Compound; Space group; System; Functional; Remark; Result
BeGeN2; I-42d; Ge on N's site; DD-RSH-CAM; further charges may be stable; "E(0/-) - E_VBM 3.34 eV; E_CBM - E(0/-) 1.79 eV"
β-Ga2O3; C2/m; In on Ga's site next to interstitial Ga; r2SCAN; -; E(3+/+) - E_VBM 2.64 eV